Calculated properties

r²SCAN gives the (001) surface plane of Ti$_3$MoRh (space group Cmcm, orthorhombic) (film 4.4 angstroms in thickness) a mean nearest-neighbor separation of 2.471 Å, a slab thickness between the outermost nuclei of 2.056 Å and a separation of the closest pair of atoms of 2.428 Å.